Computed values

MACE-MPA-0 (machine-learned potential) run on N3 Ti2 Zr2 [C2/m] finished: volume = 12 Å³/atom
r²SCAN run on As1 Co2 [Amm2] finished: mean Bader charge (Co) = 0.22 e, mean Bader charge (As) = -0.45 e
PBEsol run on As1 In1 O3 [Pnma] finished: hole mass (harmonic mean over directions) = 2.211 m_e, shear modulus (Hill average) = 55.72 GPa, Young's modulus (Hill average) = 144.7 GPa, Poisson's ratio (Hill average) = 0.298, longitudinal speed of sound in a polycrystal = 5.529 km/s
r²SCAN run on Bi1 Pd1 S1 [P213] finished: states at Fermi level with spin-orbit coupling = 0.38 per eV per atom
r²SCAN run on Ge1 Hf1 Ti1 [P-62m] finished: reflectance (450 nm) = 38 %, reflectance (550 nm) = 52 %, reflectance (633 nm) = 55 %, reflectance (650 nm) = 55 %
r²SCAN run on a-ZrO2 covered by MoZr (remark: a learned potential made the glass) finished: work function of the parted electrode = 3.546 eV, unrelaxed work of separation = 3.724 J/m²
GAM run on As1 Lu2 Sb1 [R-3m], at the lattice parameters of Y2AsSb finished: density of states within about 0.2 eV of the Fermi level = 0.174 states/eV per atom, mean Fermi velocity = 6.687 10⁵ m/s
r²SCAN run on LiSrPdP2 [I-4m2] finished: field gradient's asymmetry (P) = 0.85
HSE06 run on O12 Se1 Y6 [R-3], V_{Y} defect (remark: further charges may be stable) finished: transition level above valence band (+3/+1) = 0.95 eV, transition level below conduction band (+3/+1) = 2.97 eV, transition level above valence band (+1/-1) = 1.57 eV, transition level below conduction band (+1/-1) = 2.35 eV, transition level above valence band (-1/-3) = 1.97 eV, transition level below conduction band (-1/-3) = 1.95 eV
r²SCAN run on (310)-oriented Cu2 Ga1 La1 O7 Sr2 surface [Ima2], terminated by Cu over Sr, from the bulk band edges finished: surface ionization energy = 4.0 eV
r2SCAN+rVV10 shifted to the HSE06 gap run on Bi1 Br6 Fr2 Li1 [Fm-3m] finished: onset of direct absorption at 10 per μm = 4.15 eV, direct absorption at 589 nm = 0.00 per μm, efficiency of an ideal solar cell 0.5 μm thick by direct absorption = 0.0 %
HSE06 run on Al1 O6 W1 Y1 [P-31c] finished: calculated band gap = 4.6 eV